Computed values

DFT (r2SCAN) predicts that Al$_2$VTa (space group I4/mmm) (remark: elastically unstable) has a mass per unit volume of 7.74 g/cm³.
r2SCAN+rVV10 predicts that amorphous Mg31Al30Si26B13 oxide (remark: a learned potential made the glass) has a mass density ρ$_m$ of 2.720 g/cm³, a Young's modulus (Y) of 95.551 GPa, a cation coordination number (mean) of 4.248, a bond length averaged over all bonds of 1.804 Å and a formation energy of -2.991 eV atom⁻¹.
r2SCAN+rVV10 gives amorphous InGeTe (atomic ratio In:Ge:Te = 20:50:30) (remark: a learned potential made the glass) a dens. of 5.75 g/cm³.
r2SCAN+rVV10 predicts that amorphous TaMgAlSiO$_x$ (Ta:Mg:Al:Si = 58:24:10:8) (remark: a learned potential made the glass) has a mass density ρ$_m$ of 6.245 g/cm³, a Young's modulus (Y) of 96.347 GPa, a cation coordination number (mean) of 5.310, a bond length averaged over all bonds of 1.951 Å and a formation energy of -3.040 eV atom⁻¹.
DFT-PBEsol predicts that LaOF (space group P4/nmm) has a mass per unit volume of 6.943 g/cm³, a mean nearest-neighbour distance of 2.392 Å, a unit-cell parameter a of 3.612 Å, a lattice parameter c of 6.377 Å and an average distance from the La site to its 9 nearest neighbors of 2.534 Å. In the lab, it shows a = 4.08, c = 5.798 Å (γ (tetragonal), 298 K, powder X-ray diffraction). In the lab, LaOF (CaF2 type, Fm-3m) shows a density of 6 g/cm³ (X-ray density from lattice constants, X-ray diffraction).
DFT (r2SCAN) predicts that SiSe (space group Pmna) has a mass per unit volume of 3.19 g/cm³, an energy relative to competing phases of 62 meV/atom and a cohesive energy (E$_{coh}$) of 3.93 eV atom⁻¹.
DFT (r2SCAN) gives SnTaSc (space group P4/nmm) (remark: elastically unstable) a mass per unit volume of 8.86 g/cm³.
DFT (r2SCAN) gives B2 ScAg (space group Pm-3m) a mass per unit volume of 6.37 g/cm³, an energy relative to competing phases of -22 meV/atom, a cohesive energy (E$_{coh}$) of 3.71 eV atom⁻¹ and a density of states at the Fermi energy of 0.68 per eV per atom.
DFT (r2SCAN) gives ZnSiAsP (space group Cc) a mass per unit volume of 4.11 g/cm³, an energy relative to competing phases of 4 meV/atom and a cohesive energy (E$_{coh}$) of 3.44 eV atom⁻¹.
rev-vdW-DF2 gives SbAs (space group R-3m) a mass per unit volume of 5.86 g/cm³ and a density of states at the Fermi energy of 0.17 per eV per atom. Experiment gives SbAs (allemontite, R-3m) a density of 6.277 g/cm³ (X-ray cell).
r2SCAN+rVV10 predicts that SnO (space group Pca2$_1$) has a mass per unit volume of 5.880 g/cm³, a mean nearest-neighbour distance of 2.102 Å, a unit-cell parameter a of 5.343 Å, a cell length b of 5.618 Å, a lattice parameter c of 5.069 Å and a mean Sn–neighbor distance (3 nearest neighbors) of 2.112 Å. When SnO (tetragonal, PbO (red) type, P4/nmm) is measured, the density is 6.25 g/cm³.
r2SCAN+U gives BaTi2O4 (space group P2/c) a mass per unit volume of 4.81 g/cm³ and an energy relative to competing phases of 57 meV/atom.
DFT (r2SCAN) gives W$_3$Ta$_2$ (space group R$\bar{3}$m) a mass per unit volume of 18.25 g/cm³, a mean nearest-neighbour distance of 2.771 Å, a unit-cell parameter a of 4.547 Å, a lattice parameter c of 13.93 Å and an average distance from the Ta site to its 8 nearest neighbors of 2.788 Å.
r2SCAN+rVV10 predicts that Al$_4$CdAs$_4$Se (space group R3m) has a mass per unit volume of 4.21 g/cm³, an energy relative to competing phases of 9 meV/atom and a cohesive energy (E$_{coh}$) of 3.75 eV atom⁻¹.
r2SCAN+rVV10 gives amorphous AlBCaO$_x$ (Al:B:Ca = 73:15:12) (remark: a learned potential made the glass) a mass density ρ$_m$ of 2.986 g/cm³, a Young's modulus (Y) of 120.550 GPa, a cation coordination number (mean) of 4.559, a bond length averaged over all bonds of 1.864 Å and a formation energy of -3.142 eV atom⁻¹.
HSE06+D3 gives Au3Sb4P8IF48 (space group P-1) a mass per unit volume of 3.67 g/cm³.
r2SCAN+U gives NiBe$_4$O$_5$ (space group Pmn2$_1$) a mass per unit volume of 3.93 g/cm³ and an energy relative to competing phases of 46 meV/atom.
DFT (r2SCAN) gives MoSr$_2$O$_5$ (space group C2/m) (remark: elastically unstable) a mass per unit volume of 4.24 g/cm³.
r2SCAN+rVV10 predicts that amorphous Si-Al-O-N (cation ratio Si:Al = 65:35, N/(N+O) = 0.22) (remark: a learned potential made the glass) has a dens. of 2.73 g/cm³.
hybrid DFT (HSE06) predicts that W$_2$SrO$_6$ (space group Pnma) has a mass per unit volume of 7.72 g/cm³ and an energy relative to competing phases of 99 meV/atom.
DFT (r2SCAN) predicts that Ni$_3$LaSi (space group P4mm) has a mass per unit volume of 7.23 g/cm³.
r2SCAN+U predicts that GeV3O9 (space group P4/ncc) has a mass per unit volume of 3.37 g/cm³ and an energy relative to competing phases of 35 meV/atom.
r2SCAN+U gives Mo$_2$VO$_6$ (space group P4$_2$/mnm) a mass per unit volume of 5.70 g/cm³, an energy relative to competing phases of 14 meV/atom and a density of states at the Fermi energy of 0.20 per eV per atom.
r2SCAN+rVV10 gives SnSiTe3 (space group C2/m) a mass per unit volume of 5.38 g/cm³, an energy relative to competing phases of 87 meV/atom and a cohesive energy (E$_{coh}$) of 3.26 eV atom⁻¹.
DFT (r2SCAN) gives GeIrO4 (space group P2/m) a mass per unit volume of 7.67 g/cm³, an energy relative to competing phases of 237 meV/atom and a cohesive energy (E$_{coh}$) of 4.87 eV atom⁻¹.
DFT (r2SCAN) gives ZnSrBaTeO$_6$ (space group Cm) a mass per unit volume of 6.532 g/cm³, a mean nearest-neighbour distance of 2.105 Å, a unit-cell parameter a of 9.856 Å, a cell length b of 5.696 Å, a lattice parameter c of 5.707 Å and a lattice angle β of the conventional cell of 125.4 deg.
DFT (r2SCAN) predicts that CoZr31N32 (space group Pm-3m) has a mass per unit volume of 7.21 g/cm³, an energy relative to competing phases of 29 meV/atom, a cohesive energy (E$_{coh}$) of 7.10 eV atom⁻¹ and a density of states at the Fermi energy of 0.29 per eV per atom.
r2SCAN+rVV10 gives WAsO$_4$ (space group Pmm2) a mass per unit volume of 5.69 g/cm³, an energy relative to competing phases of 160 meV/atom, a cohesive energy (E$_{coh}$) of 5.56 eV atom⁻¹ and a density of states at the Fermi energy of 0.27 per eV per atom.
DFT (r2SCAN) gives ZnErKO$_3$ (space group Cmcm) a mass per unit volume of 5.57 g/cm³ and an energy relative to competing phases of 107 meV/atom.
DFT (r2SCAN) gives Pd$_2$Ba$_2$CsSi$_{15}$ (space group I$\bar{4}$) a mass per unit volume of 4.06 g/cm³, an energy relative to competing phases of 54 meV/atom, a cohesive energy (E$_{coh}$) of 4.38 eV atom⁻¹ and a density of states at the Fermi energy of 0.25 per eV per atom.
DFT (r2SCAN) gives Ag7RhF12 (space group R-3) a mass per unit volume of 6.06 g/cm³.
r2SCAN+rVV10 predicts that GaInSe$_3$ (space group P6$_1$) has a mass per unit volume of 5.26 g/cm³, an energy relative to competing phases of -10 meV/atom and a cohesive energy (E$_{coh}$) of 3.44 eV atom⁻¹.